Simulation summary

Compound, Symmetry, System, Theory, Remark, Result
beta-cristobalite silica, No. 122, "ε_[100] = +1%, uniaxial", r²SCAN, -, min. optical phonon freq. at Γ (imag. as negative) 129.3 cm^-1
tetragonal Hf₃Ge₂(100) grown on tetragonal NiSi₃P₄(100), -, -, r2SCAN+rVV10, this method failed a lab check: work of separation, work of interfacial separation 3.08 J m⁻²